Simulation summary

Compound  Symmetry  Case  Functional  Remark  Result  experimental value
tetragonal SnCuRh2  P4/mmm  -  hybrid DFT (HSE06)  -  lowest optical-branch frequency at the BZ center (negative for an imaginary mode) 82.16 cm^-1  -
orthorhombic bismuth selenochloride  Pmmn  -  SevenNet-l3i5+D3(BJ) (machine-learned potential)  -  lowest optical-branch frequency at the BZ center (negative for an imaginary mode) -30.39 cm^-1  -
monoclinic SnZnKRb  P2_1/m  +3.6% isotropic strain within the (001) plane  DFT (LDA)  -  lowest optical-branch frequency at the BZ center (negative for an imaginary mode) 43.54 cm^-1  -
ZrMoSi2C4  P3m1  -  DFT (PBEsol)  -  lowest optical-branch frequency at the BZ center (negative for an imaginary mode) 56.90 cm^-1  -
rhombohedral NbHfBN  R3m  -  MACE-MPA-0 (machine-learned potential)  -  lowest optical-branch frequency at the BZ center (negative for an imaginary mode) 117.0 cm^-1  -
tetragonal silver zinc phosphate  I-4  +0.8% isotropic strain within the (001) plane  DFT (r2SCAN)  -  lowest optical-branch frequency at the BZ center (negative for an imaginary mode) 75.30 cm^-1; ⟨ε∞⟩ 2.904; long-wavelength refractive index n∞ averaged over polarisation directions 1.704; birefringence Δn (ne − no) -0.017  -
blue gold (In2Au)  -  ε_[111] = +0.8%, uniaxial  PET-OMAD-S (machine-learned potential)  -  lowest optical-branch frequency at the BZ center (negative for an imaginary mode) 114.8 cm^-1  -
orthorhombic AlGa2PSb2  Imm2  -  DFT (r2SCAN)  -  lowest optical-branch frequency at the BZ center (negative for an imaginary mode) 62.89 cm^-1  -
SrHfPt  P4/nmm  -  SevenNet-l3i5 (machine-learned potential)  -  lowest optical-branch frequency at the BZ center (negative for an imaginary mode) 36.66 cm^-1  -
orthorhombic CoAlRu  Pmm2  -  PET-OMat-S (machine-learned potential)  not the ground state  lowest optical-branch frequency at the BZ center (negative for an imaginary mode) 132.7 cm^-1  -
2H-copper(I) aluminate  -  +1.6% isotropic strain within the (10-10) plane  DFT (PBEsol)  -  lowest optical-branch frequency at the BZ center (negative for an imaginary mode) 81.79 cm^-1  -
orthorhombic InNa3P2  Ibam  biaxially strained by -3% in the (001) plane, cell otherwise fixed  DFT (r2SCAN)  -  lowest optical-branch frequency at the BZ center (negative for an imaginary mode) 35.97 cm^-1; ⟨ε∞⟩ 6.639; long-wavelength refractive index n∞ averaged over polarisation directions 2.577  -
trigonal TaTiLaO6  P-31c  +1% isotropic strain within the (0001) plane  DFT (r2SCAN)  -  lowest optical-branch frequency at the BZ center (negative for an imaginary mode) -25.29 cm^-1; ⟨ε∞⟩ 4.564; long-wavelength refractive index n∞ averaged over polarisation directions 2.136; birefringence Δn (ne − no) -0.229  -
rhombohedral CrYF6  R-3  -  hybrid DFT (HSE06)  -  lowest optical-branch frequency at the BZ center (negative for an imaginary mode) 16.37 cm^-1  -
rhombohedral ScBiSbInO6  R3  P = 6 GPa  DFT (PBEsol)  -  lowest optical-branch frequency at the BZ center (negative for an imaginary mode) 93.53 cm^-1; ⟨ε∞⟩ 6.149; long-wavelength refractive index n∞ averaged over polarisation directions 2.480; birefringence Δn (ne − no) -0.123  -
BeZnTe2  Pmn21  +1.2% uniaxial strain along [001]  DFT (r2SCAN)  -  lowest optical-branch frequency at the BZ center (negative for an imaginary mode) 54.97 cm^-1; ⟨ε∞⟩ 7.371; long-wavelength refractive index n∞ averaged over polarisation directions 2.715  -
triclinic GaInAg2SeTe3  P1  P = 6 GPa  DFT (r2SCAN)  -  lowest optical-branch frequency at the BZ center (negative for an imaginary mode) 19.79 cm^-1  -
trigonal BaSWO6  P3  -  DFT (r2SCAN)  -  lowest optical-branch frequency at the BZ center (negative for an imaginary mode) 42.31 cm^-1; ⟨ε∞⟩ 3.228; long-wavelength refractive index n∞ averaged over polarisation directions 1.797; birefringence Δn (ne − no) -0.240  -
tetragonal ordered Sn0.5Ge0.5O2  I-4m2  +2% isotropic strain within the (001) plane  DFT (PBEsol)  -  lowest optical-branch frequency at the BZ center (negative for an imaginary mode) 105.9 cm^-1; average lattice thermal conductivity at 300 K 6.317 W/m·K; lattice thermal conductivity in the c direction at 300 K 5.946 W/m·K; average κL at 300 K (isotopically pure) 6.365 W/m·K  -
MgZr2Al  P4/mmm  -  optPBE-vdW  -  lowest optical-branch frequency at the BZ center (negative for an imaginary mode) 153.4 cm^-1  -
Rb2YScSe4  P2/m  +1.2% uniaxial strain along [001]  DFT (r2SCAN)  -  lowest optical-branch frequency at the BZ center (negative for an imaginary mode) 59.56 cm^-1; ⟨ε∞⟩ 5.283; long-wavelength refractive index n∞ averaged over polarisation directions 2.299  -
trigonal Mg4Hg2SeTe5  P3m1  -  DFT (r2SCAN)  -  lowest optical-branch frequency at the BZ center (negative for an imaginary mode) 15.91 cm^-1  -
orthorhombic C2S  Fddd  -  DFT (r2SCAN)  -  lowest optical-branch frequency at the BZ center (negative for an imaginary mode) 113.5 cm^-1; ⟨ε∞⟩ 2.937; long-wavelength refractive index n∞ averaged over polarisation directions 1.714  Ca2SiO4 (larnite): refractive index = 1.715 (at 589 nm, single tabulated value)
tetragonal tungstic oxide  P-42_1m  -  DFT (PBEsol)  -  lowest optical-branch frequency at the BZ center (negative for an imaginary mode) -37.94 cm^-1  -